According to HSE06, a 2D form of Sn₂SeTe has an electron affinity of 3.3 eV.

According to r2SCAN, the (101̄0) facet of Pb₃MgS₄ (space group R3̄m) (3.5 Å film) has a surface electron affinity of 4.0 eV.